* Ti2NbGa in Cmcm: r2SCAN Im ε_inter at ħω = 0.5 eV 96, Im ε_inter at ħω = 0.75 eV 66, Im ε_inter at ħω = 1 eV 39, Im ε_inter at ħω = 1.25 eV 29, Im ε_inter at ħω = 1.5 eV 27, Im ε_inter at ħω = 2 eV 23
* Mg8Rh2Ag in Cmmm: r2SCAN Im ε_inter at ħω = 3 eV 11, Im ε_inter at ħω = 5 eV 3.4
* HgCdTeS in R3m: r2SCAN+rVV10 Im ε_inter at ħω = 3 eV 6.8, Im ε_inter at ħω = 5 eV 7.3
* Sc4RuCu2Al in R-3m: r2SCAN Im ε_inter at ħω = 0.5 eV 96, Im ε_inter at ħω = 0.75 eV 53, Im ε_inter at ħω = 1 eV 24, Im ε_inter at ħω = 1.25 eV 14, Im ε_inter at ħω = 1.5 eV 11, Im ε_inter at ħω = 2 eV 16
* Hf3Ti2Al4 in C2/m: r2SCAN Im ε_inter at ħω = 0.5 eV 63, Im ε_inter at ħω = 0.75 eV 47, Im ε_inter at ħω = 1 eV 32, Im ε_inter at ħω = 1.25 eV 29, Im ε_inter at ħω = 1.5 eV 23, Im ε_inter at ħω = 2 eV 21
* Ti3SnO in Pm-3m: r2SCAN Im ε_inter at ħω = 0.5 eV 33, Im ε_inter at ħω = 0.75 eV 29, Im ε_inter at ħω = 1 eV 30, Im ε_inter at ħω = 1.25 eV 32, Im ε_inter at ħω = 1.5 eV 40, Im ε_inter at ħω = 2 eV 17
* La2Pt4ZnSb3 in P-4m2: r2SCAN Im ε_inter at ħω = 3 eV 11, Im ε_inter at ħω = 5 eV 8.1
* Ca2Au3Al4Si2 in Cmmm: r2SCAN Im ε_inter at ħω = 3 eV 14, Im ε_inter at ħω = 5 eV 6.2
* Cu4Zn5Al in C2/m: r2SCAN Im ε_inter at ħω = 0.5 eV 102, Im ε_inter at ħω = 0.75 eV 68, Im ε_inter at ħω = 1 eV 39, Im ε_inter at ħω = 1.25 eV 29, Im ε_inter at ħω = 1.5 eV 24, Im ε_inter at ħω = 2 eV 14
* CaY4Pd5 in P4/mmm: r2SCAN Im ε_inter at ħω = 3 eV 5.3, Im ε_inter at ħω = 5 eV 9.3
* RhUS3 in Pnma: r2SCAN Im ε_inter at ħω = 0.5 eV 24, Im ε_inter at ħω = 0.75 eV 21, Im ε_inter at ħω = 1 eV 12, Im ε_inter at ħω = 1.25 eV 10, Im ε_inter at ħω = 1.5 eV 12, Im ε_inter at ħω = 2 eV 12
* SrMgGaGe2 in I-4m2: r2SCAN Im ε_inter at ħω = 3 eV 18, Im ε_inter at ħω = 5 eV 6.2
* CaY4S4 in C2/m: r2SCAN Im ε_inter at ħω = 3 eV 2.7, Im ε_inter at ħω = 5 eV 4.0
* DyPt2Si2 in P4/nmm: r2SCAN Im ε_inter at ħω = 0.5 eV 42, Im ε_inter at ħω = 0.75 eV 22, Im ε_inter at ħω = 1 eV 18, Im ε_inter at ħω = 1.25 eV 19, Im ε_inter at ħω = 1.5 eV 17, Im ε_inter at ħω = 2 eV 10
* Hf3CuO in Cmcm: r2SCAN Im ε_inter at ħω = 3 eV 12, Im ε_inter at ħω = 5 eV 7.1
* Hf4Bi2SbAs in P-3m1: r2SCAN Im ε_inter at ħω = 3 eV 17, Im ε_inter at ħω = 5 eV 11
* Ti2NbGe6 in C222: r2SCAN Im ε_inter at ħω = 0.5 eV 42, Im ε_inter at ħω = 0.75 eV 34, Im ε_inter at ħω = 1 eV 30, Im ε_inter at ħω = 1.25 eV 26, Im ε_inter at ħω = 1.5 eV 29, Im ε_inter at ħω = 2 eV 28
* Zr2CSb in R-3m: r2SCAN Im ε_inter at ħω = 3 eV 12, Im ε_inter at ħω = 5 eV 11
* Sr2CaPd2 in P4/mbm: r2SCAN Im ε_inter at ħω = 0.5 eV 64, Im ε_inter at ħω = 0.75 eV 38, Im ε_inter at ħω = 1 eV 29, Im ε_inter at ħω = 1.25 eV 32, Im ε_inter at ħω = 1.5 eV 17, Im ε_inter at ħω = 2 eV 13
* MnCoGa2 in P4/mmm: r2SCAN Im ε_inter at ħω = 0.5 eV 32, Im ε_inter at ħω = 0.75 eV 28, Im ε_inter at ħω = 1 eV 20, Im ε_inter at ħω = 1.25 eV 16, Im ε_inter at ħω = 1.5 eV 15, Im ε_inter at ħω = 2 eV 15
* CeB2C in R-3m: r2SCAN Im ε_inter at ħω = 0.5 eV 34, Im ε_inter at ħω = 0.75 eV 31, Im ε_inter at ħω = 1 eV 24, Im ε_inter at ħω = 1.25 eV 22, Im ε_inter at ħω = 1.5 eV 20, Im ε_inter at ħω = 2 eV 15
* Ca2PdCu3Sb4 in P-4m2: r2SCAN Im ε_inter at ħω = 0.5 eV 74, Im ε_inter at ħω = 0.75 eV 43, Im ε_inter at ħω = 1 eV 27, Im ε_inter at ħω = 1.25 eV 10, Im ε_inter at ħω = 1.5 eV 5.8, Im ε_inter at ħω = 2 eV 7.7
* BaZnIn2Ge in Imm2: r2SCAN Im ε_inter at ħω = 3 eV 15, Im ε_inter at ħω = 5 eV 5.0
* CeGa in Cmcm: r2SCAN Im ε_inter at ħω = 0.5 eV 30, Im ε_inter at ħω = 0.75 eV 28, Im ε_inter at ħω = 1 eV 32, Im ε_inter at ħω = 1.25 eV 28, Im ε_inter at ħω = 1.5 eV 24, Im ε_inter at ħω = 2 eV 19